First-principles data

crystal; symmetry; case; functional; Gd isomer shift relative to the SmPd3 source [mm/s]; eQV_zz(Gd) [mm/s]; principal EFG component V_zz at the Gd site [×10²¹ V/m²]; (V_xx − V_yy)/V_zz at the Gd site
RhTcGdSi2; I-4m2; 155Gd Mössbauer spectrum; DFT (r2SCAN); 0.47; -7.60; -17.3; 0.00